Calculated properties

lead metastannate (Imma, No. 74) by PET-OMAD-S+D3(BJ) (machine-learned potential) → volume of the unit cell 264.6 Å³, number of atoms in the cell 20
In5GaTe2Se4 (Cm, No. 8) by PET-OMat-S+D3(BJ) (machine-learned potential) → volume of the unit cell 728.0 Å³, number of formula units Z 2, volume per atom 30.33 Å³
manganese phosphorus trisulfide (C2/m, No. 12) by r2SCAN+rVV10 → volume of the unit cell 407.0 Å³, number of atoms in the cell 20
ScPb2NbO6 (Pmm2, No. 25) by DFT-r2SCAN → volume of the unit cell 139.2 Å³, number of atoms in the cell 10